Compound; Symmetry; System; Method; Remark; Result
La2Ni3Si; P63/mmc; -; r²SCAN; -; "reflectance at a wavelength of 450 nm 57 %; reflectance at a wavelength of 550 nm 58 %; reflectance at a wavelength of 633 nm 59 %; reflectance at a wavelength of 650 nm 59 %"
Cs4CaBr6; R-3c, no. 167; -; HSE; -; "theoretical min. direct gap 5.55 eV; theoretical Eg^SOC 5.37 eV; theoretical direct gap Eg,dir with spin-orbit coupling included 5.37 eV"
BaSrP2O6; Cm, no. 8; -; r²SCAN; -; "threshold energy for strong absorption (10 per micrometer) 1.224 eV; 589 nm reflectivity 7.580 %; index of refraction at 589 nm 1.018; Im(ñ) at 589 nm 0.578; index of refraction at 193 nm 1.804; Im(ñ) at 193 nm 0.399"
ScMgRh2; P4/mmm, no. 123; -; r²SCAN; -; "volume-normalized absorption cross section of a small nanosphere in water (400–700 nm) 23 μm²/μm³; volume-normalized absorption cross section of a small nanosphere in water (700–1350 nm) 5.5 μm²/μm³"
Ni5Pt2Ga2; C2/m, no. 12; -; r²SCAN; -; "Ni 3d orbital occupancy per atom 8.8; occupied Ni 3d band center relative to the Fermi level -1.89 eV; Pt 5d orbital occupancy per atom 9.0; occupied Pt 5d band center relative to the Fermi level -3.88 eV; Ga 4s orbital occupancy per atom 1.2; occupied Ga 4s band center relative to the Fermi level -7.73 eV"
Na2CdSTe; P3m1; -; GGA-PBEsol; without LO-TO splitting; maximum zone-center phonon frequency (no LO-TO splitting) 252 cm⁻¹
MoNi2Si2; P4/mbm, no. 127; -; r²SCAN; -; "mean net atomic charge of Mo from Bader analysis 0.39 e; mean net atomic charge of Ni from Bader analysis -0.46 e; mean net atomic charge of Si from Bader analysis 0.26 e"
SrTiTeO6; P312, no. 149; temperature: 300; Boltzmann equation in PET-MAD, on a structure that the potential relaxed and DFT didn't; -; "κC/(κP + κC) at 300 K (phonon BTE, ML potential) 3.00 %; Γ_4ph/Γ_total of heat-carrying modes (300 K, BTE, ML potential) 4.0 %; mean free path above which phonons carry half of the heat at 300 K (Boltzmann transport, machine-learned potential) 27.1 nm; lattice contribution to the a-axis thermal conductivity at 300 K (MLFF + BTE) 7.15 W m-1 K-1; κ_lat along the b axis at 300 K from the phonon Boltzmann equation with a machine-learned potential 7.15 W m-1 K-1; c-axis lattice thermal conductivity at 300 K from the Boltzmann transport equation with a machine-learned potential 3.92 W m-1 K-1"
RbLi2TaSe4; Ama2, no. 40; -; HSE; -; "theoretical min. direct gap 3.01 eV; theoretical Eg^SOC 2.94 eV; theoretical direct gap Eg,dir with spin-orbit coupling included 2.98 eV"
ZrNbN2; P-6; -; HSE; doubtful: it includes the strain energy of another functional's geometry; ΔEf -1.4 eV/atom
KBaInMoO6; F-43m, no. 216; -; r2SCAN with the gap of HSE06, with independent particles; -; "optical constant k of the film at 248 nm 1.36; Re(ñ) of the film at 248 nm 2.69"
Ag(111) on TaN-ended Ta2N(11−21) (ε-Fe2N structure); -; -; r2SCAN+rVV10; -; "interfacial cleavage energy 2.52 J m-2; Wad (capped at 2γ_metal) 2.48 J m-2; equilibrium wetting angle θeq 0 degrees; interface spacing 2.37 Å"
Ca2Ag3Au; Cm, no. 8; (20-1) facet, top layer CaAg, then Ag; r²SCAN; -; WF 3.1 eV
ZrZn2Ge; I4/mmm, no. 139; -; r²SCAN; -; "minimum Zn–Zn interatomic distance 2.62 Å; minimum Ge–Ge interatomic distance 2.79 Å; minimum Zr–Zn interatomic distance 2.82 Å"
Rh2Al; Cmcm, no. 63; -; r²SCAN; -; "CIE 1976 lightness 83; redness (a*) 2; b* (CIELAB color) 5; C*ab 5"
PdPt4Zn5; P4/mmm, no. 123; -; r²SCAN; -; incompressibility 190 GPa
CrNbO4; Pbcn, no. 60; -; r2SCAN+U; -; "mh* along a 3.5 m0; mh* (∥ c) 7.2 m0; hole effective mass along the b axis 38 m0"
V6MoGe; Cmmm, no. 65; -; r²SCAN; -; "CIE 1976 lightness 78; redness (a*) 1; b* (CIELAB color) 0.00; C*ab 1"
Y3Pt4Sn4; Immm; -; r²SCAN; -; "mean Bader atomic volume of yttrium 15.9 Å^3; mean Bader atomic volume of platinum 25.6 Å^3; mean Bader atomic volume of tin 23.0 Å^3"
C6H2BrF3; Pc, no. 7; -; r2SCAN+rVV10; -; ΔEf -0.5 eV/atom
Hf3As4; I-43d, no. 220; -; r2SCAN+rVV10; -; "area-averaged γ of the equilibrium crystal shape (ECS) 1.15 J m-2; flatness of the crystal's equilibrium form 1; elongation of the equilibrium crystal habit 1; sphericity of the equilibrium crystal shape 0.981; ΔEf (5 nm particle) -0.765 eV/atom"
CsTlWCl6; P312; -; r2SCAN+U+rVV10; -; "mean Bader atomic volume of cesium 39.0 Å^3; mean Bader atomic volume of thallium 33.0 Å^3; mean Bader atomic volume of tungsten 13.0 Å^3; mean Bader atomic volume of chlorine 33.1 Å^3"
VMo2NiP4; P-3m1; -; r2SCAN + spin-orbit coupling; -; "magnetocrystalline anisotropy coefficient 0.040 MJ/m³; MCA energy 0.027 meV per magnetic atom"
CaBi4O9; P2/c; -; r²SCAN; -; "average on-site IFC (Ca) 112 N/m; average on-site IFC (Bi) 296 N/m; average on-site IFC (O) 151 N/m"